crystal  space group  system  method  maximum distance from Ni to its first-shell neighbors [angstrom]  volumetric strain [%]
V<sub>5</sub>Ni  #65  under an applied pressure of 6 GPa  r2SCAN  2.970  -2.752